Formula & Space group & Case & Theory & E$_{ads}$ of CO (this calculation's functional) [eV] \\
\hline
K2HoCl5 & Pnma & (101) surface & r²SCAN+rVV10 & -0.33 \\
HoYCl6 & F222 & (101) surface & r²SCAN+rVV10 & -0.52 \\